Crystal, Symmetry, Case, Theory, Remark, Result, measured
strontium pyrotantalate, Cmcm, -, r2SCAN meta-GGA, -, elastic stiffness constant C44 43.8 GPa; elastic stiffness constant C55 106 GPa; elastic stiffness constant C66 71.1 GPa, -
Rb4AuBrCl2, I4/mmm, -, r2SCAN+rVV10, -, hole effective mass mh* in the (001) plane 1.2 m₀; hole effective mass along the c axis 31 m₀, -
Cd2Sn2SbP3, C2, "C on P's site, site 2b at 0 0.77 0.5, in the growth that favours it most", r2SCAN+rVV10 with HSE06 band edges, -, defect formation energy at mid-gap 2.70 eV, -
TlI-type stannous sulfide, -, positive charge carriers (holes), r2SCAN+SOC, "The undoped crystal's own electrons and holes change the coefficient by 10 μV/K or more up to 10¹⁸ per cm³ at 600 K and up to 10¹⁹ at 900 K, and the second set's often at heavier doping and lower temperature too. Those values hang on the gap, and on giving electrons and holes the same relaxation time. r2SCAN usually makes a gap too narrow. HSE06 gives these bands a gap of 0.55 eV", maximum power factor divided by relaxation time at 300 K with a Seebeck coefficient magnitude of at least 100 μV/K 5.5 ×10¹⁰ W/(m K² s), -
Sc3AsTe2, C2/c, -, r2SCAN meta-GGA, -, volume per atom 23.8 Å3/atom, -
cinnabar-type cadmium(II) telluride, P3_121, [1-100] axis strained uniaxially by -0.5%, HSE06 hybrid DFT, -, lowest zone-center optical phonon frequency (negative if imaginary) 22.38 cm-1, -
K2NaIrF6, Fm-3m, -, r2SCAN meta-GGA, -, hull distance 0.0 meV atom⁻¹; cohesive energy of the solid 4.05 eV per atom; density ρ 4.60 g/cc; SOC-corrected formation energy -2.545 eV per atom, -
Sr2ZnO3, Immm, "neutral Zn monovacancy, supercell of 30 atoms", r2SCAN meta-GGA, -, M_tot per cell 2 Bohr magnetons; highest spin magnetic moment among all atomic sites 0.198 Bohr magnetons, -
BaCu2SnS4, C2, -, r2SCAN meta-GGA, signs depend on the cell's orientation, d14 coefficient 8.5 pC/N; d16 coefficient -3.1 pC/N; d21 coefficient -1.6 pC/N; d22 coefficient 0.1 pC/N; d23 coefficient -0.7 pC/N; d25 coefficient 15.9 pC/N, -
NiCu3Al, R3m, -, DFT (PBEsol), -, c33 289.9 GPa; c44 58.06 GPa; highest spin magnetic moment among all atomic sites 0.116 Bohr magnetons; Poisson's ratio (Voigt–Reuss–Hill average) 0.328; longitudinal wave speed cL in a polycrystal 5.529 km s⁻¹; polycrystalline transverse sound velocity 2.798 km s⁻¹, -
RhPtAgIn, F-43m, -, r2SCAN meta-GGA, -, bare conduction-electron plasma energy Ep 5.22 eV; plasmonic quality factor −ε1/ε2 at 633 nm 0.16; fraction of incident sunlight absorbed by an opaque specimen 41 %; light transmittance τv of a 10 nm layer 26 %; average interband dielectric loss factor ε″ over the 800–2500 nm band 27, -
amorphous Si64Al31Mg5 oxide, -, -, r2SCAN+rVV10, a learned potential made the glass, density ρ 2.470 g/cc; tensile modulus 80.656 GPa; average cation CN 4.112; average bond distance 1.698 angstrom; formation energy E_f -2.993 eV per atom, -
TbB6, Pm-3m, "(111) surface, 9.4 Å film", optPBE-vdW, -, average DOS within approximately ±0.2 eV of the Fermi level 1.085 states/eV per atom; spin polarization around the Fermi energy -92.80 %; highest spin magnetic moment among all atomic sites 5.607 Bohr magnetons, -
SrAl4O7, C2/c, "Al vacancy, site 8f at 0.12 0.44 0.77", r2SCAN with HSE06 band edges, -, no. of unpaired electrons for defect charge +2 1; no. of unpaired electrons for defect charge +1 0.00; no. of unpaired electrons for defect charge 0 1; no. of unpaired electrons for defect charge -1 2; no. of unpaired electrons for defect charge -2 1; no. of unpaired electrons for defect charge -3 0.00, -
copper monoiodide, P-3m1, "nanosheet, 3 ML", r2SCAN+D3(BJ), -, cleavage energy 0.31 J/m2, -
AgZn2AlSe4, I-42m, -, r2SCAN meta-GGA, -, average Bader volume per Ag atom 23.1 Å^3; average Bader volume per Zn atom 14.8 Å^3; average Bader volume per Al atom 6.3 Å^3; average Bader volume per Se atom 32.6 Å^3, -
Au8Sb, I4/mmm, -, r2SCAN meta-GGA, -, average Au Bader charge -0.08 e; average Sb Bader charge 0.63 e, -
Y3ZrAl8, P3m1, -, r2SCAN meta-GGA, -, R at λ = 450 nm 55 %; R at λ = 550 nm 55 %; R at λ = 633 nm 56 %; R at λ = 650 nm 56 %, -
NaCuNiF6, P-31c, -, r2SCAN+U, -, hull distance 0.0 meV atom⁻¹; density ρ 3.90 g/cc, -
Sr7Al4Si9, Fmm2, -, r2SCAN meta-GGA, -, average Bader volume per Sr atom 20.6 Å^3; average Bader volume per Al atom 13.5 Å^3; average Bader volume per Si atom 34.0 Å^3, -
C10H13Cl3N4Ni, Cc, -, HSE06 hybrid DFT, -, calculated direct band gap 3.10 eV, -
NaSrSmCl6, P-31c, -, r2SCAN+rVV10, -, minimum Sm–Cl interatomic distance 2.70 angstrom; minimum Na–Cl interatomic distance 2.76 angstrom; minimum Sr–Cl interatomic distance 2.90 angstrom, -
chalcopyrite zinc silicon diarsenide, I-42d, -, r2SCAN meta-GGA, -, one-dimensional root-mean-square displacement of silicon at 0 K 4.8 pm; one-dimensional root-mean-square displacement of silicon at 300 K 8.2 pm; one-dimensional root-mean-square displacement of zinc at 0 K 4.7 pm; one-dimensional root-mean-square displacement of zinc at 300 K 10.1 pm; one-dimensional root-mean-square displacement of arsenic at 0 K 4.0 pm; one-dimensional root-mean-square displacement of arsenic at 300 K 8.3 pm, -
RbIF6, R-3, -, DFT (PBEsol), without LO-TO splitting, highest Γ-point phonon frequency 558 cm-1, -
SmPd2Ge2(001), I4/mmm, "outermost layer a half layer of Sm, subsurface Ge", r2SCAN meta-GGA, -, scalar surface stress ½ Tr f (positive if tensile) 0.9 N/m, -
andalusite (Al2SiO5), -, external pressure of 16 GPa, evGW@r2SCAN, -, strong-absorption onset (α = 10 μm⁻¹) 10.61 eV; reflectance at 589 nm 4.500 %; index of refraction n for 589 nm light 1.538; absorption index k at 589 nm 0.000; index of refraction n for 193 nm light 1.606; absorption index k at 193 nm 0.000, "Al2SiO5 (andalusite, Pnnm) at ambient pressure: refractive index 1.638 (at 589 nm, mean over optical directions)"
ZnTe (001) contacted by Ag, -, -, r2SCAN meta-GGA, -, interface energy 0.60 J/m2, -
Bi2Ti4O11, C2/c, "Nb on Ti's site, site 8f at 0.05 0.25 0.64", DD-RSH-CAM, further charges may be stable, charge-state transition level (1+/1-) referenced to the VBM 4.11 eV; charge-state transition level (1+/1-) under the CBM 0.34 eV, -
AgHg2InTe4, I-42m, "Cd replacing Hg, 1 out of 8", HSE06 hybrid DFT, -, energy of substitution -0.62 eV, -
K4Ac3PaSe8, R-3m, -, r2SCAN+rVV10, -, Ac 6d projected DOS at the Fermi level (states/eV per Ac atom) 0.42; Ac 5f projected DOS at the Fermi level (states/eV per Ac atom) 0.019; Pa 6d projected DOS at the Fermi level (states/eV per Pa atom) 0.43; Pa 5f projected DOS at the Fermi level (states/eV per Pa atom) 1.88; Se 4p projected DOS at the Fermi level (states/eV per Se atom) 0.029, -
fibrous red phosphorus (P), -, electron transport, r2SCAN+SOC, -, absolute Seebeck coefficient S(T = 300 K) at doping level N = 1e+18 cm⁻³ -618 uV/K; absolute Seebeck coefficient S(T = 300 K) at doping level N = 1e+19 cm⁻³ -420 uV/K; absolute Seebeck coefficient S(T = 300 K) at doping level N = 1e+20 cm⁻³ -230 uV/K; absolute Seebeck coefficient S(T = 300 K) at doping level N = 1e+21 cm⁻³ -63 uV/K, -
a-Y0.4O0.6, -, "Mo replacing Y, mean value for the sites sampled", HSE06 hybrid DFT, this method missed its lab check; a learned potential made the glass, "unrelaxed charge transition level from E_VBM, -1 → 0 in the -1 geometry 2.92 eV; EC − Et, vertical transition -1 → 0 2.28 eV", -